Computed values

[LDA] K2TlCl3 (space group Immm): unit-cell volume = 347.9 Å³, number of formula units Z = 2